Computed values

Mn5Ti3O16 (Cm); r²SCAN+U; magnetization M 0.12 μ_B/atom